Simulation summary

r2SCAN run on trigonal GeSi₅C₂ [P3m1], substitutional phosphorus impurity at the carbon site (P_C) (next to 4 Si), 1 out of 8 finished: substitution energy E_sub = -0.6 eV
MS-B86bl run on CsCl-type ruthenium monosilicide, substitutional niobium impurity at the silicon site (Nb_Si), 1 out of 16 (remark: doubtful: it includes the strain energy of another functional's geometry) finished: substitution energy E_sub = 1.3 eV